Computed values

crystal	symmetry	method	remark	result
hexagonal KBa₄Mg₂Al₃Bi	P-6m2	DFT-r2SCAN	-	cell volume V 389.3 Å³; number of formula units Z 1
cubic MgRuAgSi	F-43m	DFT-r2SCAN	-	cell volume V (Z = 4) 231.4 Å³
orthorhombic Nb₁₂Au₃Al	Pmmm	DFT-r2SCAN	-	cell volume V 282.9 Å³; number of atoms in the cell 16; volume per atom 17.68 Å³
monoclinic Ni₂RhTe₄	C2/m	MACE-MPA-0 (machine-learned potential)	-	cell volume V 300.4 Å³; number of formula units Z 2
triclinic Ag₂ZrSe₃	P1	DFT-r2SCAN	-	cell volume V 276.6 Å³; number of atoms in the cell 12
hexagonal TcOs₃	P6₃/mmc	DFT-r2SCAN	-	cell volume V 112.3 Å³; number of atoms in the cell 8
Sm4RhTl	F-43m	DFT-r2SCAN	-	cell volume V 2684 Å³; number of formula units Z 16
tetragonal SiTeH₂	P4/mmm	rev-vdW-DF2	-	cell volume V (4 atoms) 64.09 Å³
trigonal Na₁₁Li₃Mn₂O₉	P3	PBE+U	-	cell volume V (25 atoms) 347.5 Å³
hexagonal Y₂MoRu₃	P6₃/mmc	r2SCAN+rVV10	-	cell volume V 215.0 Å³; number of formula units Z 2; volume per atom 17.92 Å³
delafossite LaCuO2	R-3m	DFT-r2SCAN	-	cell volume V (hexagonal axes, Z = 3) 217.1 Å³
monoclinic Sr₂Si₃O₈	P2₁/c	DFT-r2SCAN	-	cell volume V 750.4 Å³; number of formula units Z 4
Ba2TiSnO6	Pmm2	rigid-ion Morse (force field)	doubtful	cell volume V 134.4 Å³; number of atoms in the cell 10
hexagonal Na₆FeS₄	P6₃mc	PET-OMat-S (machine-learned potential)	-	cell volume V (22 atoms) 479.1 Å³
monoclinic CsTb(CO₃)₂	C2/c	DFT-r2SCAN	-	cell volume V (40 atoms) 572.8 Å³
tetragonal Fe₂B	I4/mcm	DFT-PBEsol	-	cell volume V (Z = 4) 104.8 Å³; volume per atom 8.737 Å³